DFT results

* CeEr3S6 (P2_1/m), T/K = 600: DFT (r2SCAN) median free path (heat carriers) 18 nm, median speed (heat carriers) 2.2 km/s, median lifetime (heat carriers) 8.6 ps
* half-Heusler TaRhSn, T/K = 300: DFT (r2SCAN) median free path (heat carriers) 59 nm, median speed (heat carriers) 2.5 km/s, median lifetime (heat carriers) 19 ps